First-principles data

- ordered Mg0.75Zn2.25As2 in I2_12_12_1: r2SCAN+rVV10 shear elastic modulus 31 GPa, Young's modulus E 80 GPa
- SrRu2P2 in I4/mmm: r2SCAN square root of the per-axis mean-square displacement (MSD) of Sr at 0 K 0.044 Å, square root of the per-axis mean-square displacement (MSD) of Ru at 0 K 0.034 Å, square root of the per-axis mean-square displacement (MSD) of P at 0 K 0.045 Å
- IrAsP in P2_1/c, holes: HSE06+SOC peak thermoelectric power factor per relaxation time at 300 K for a thermopower magnitude of 100 μV/K or more 8.0 ×10¹⁰ W/(m K² s), peak thermoelectric power factor per relaxation time at 600 K for a thermopower magnitude of 100 μV/K or more 37 ×10¹⁰ W/(m K² s)
- LiTlCeSe3 in P2_1/m: r2SCAN+rVV10 mean atomic volume 27.9 Å³ per atom
- Li3Dy2ErSe6 in C2/m: HSE06 (remark: 4f levels left out) computed energy band gap 2.37 eV
- K4NaCu3F12 in Im-3m: r2SCAN energy separation to the next valence band of the same spin 0.00 eV
- tetragonal AlInAs2(100) [zincblende (110)] grown on trigonal SiO2(01-11): r2SCAN+rVV10 shortest nearest-neighbor distance across the interface 1.74 Å
- Mn(BH4)2 in I4_1/acd: r2SCAN energy above the convex hull 0.0 meV atom⁻¹, atomization energy per atom 3.24 eV per atom, density 1.57 g cm⁻³